First-principles data

CoTeO3 [Pnma]; r2SCAN+U and HSE06; wavenumber of the most intense infrared band 599 cm⁻¹; intensity of the strongest IR band 659 km/mol; combined IR intensity of all vibrational modes 3697 km/mol; max. polar LO freq. 733 cm⁻¹